Computed values

- U(C2O4)2·2H2O (#15): r2SCAN+rVV10 in-plane m_h* 29 m_e, effective hole mass for density of states calculations 17 m_e, effective valence band density of states (300 K) 1.8e+21 cm⁻³, VB1–VB2 splitting in the spin channel of the VBM 0.00 eV, energy offset to the valence-band maximum of the other spin channel 1.73 eV